Simulation summary

At the HSE06+D3(BJ) level, LiSeO3F [C2/m] (on the lattice of LiSO3F) shows a lowest optical phonon at the zone centre (negative if imaginary) of 14.15 cm⁻¹.
At the r²SCAN level, the hexagonal close-packed Mg(10$\bar{1}$1) surface (terminated by Mg over Mg) shows an outer atoms move out from slab middle (Mg) of 0.03 Å.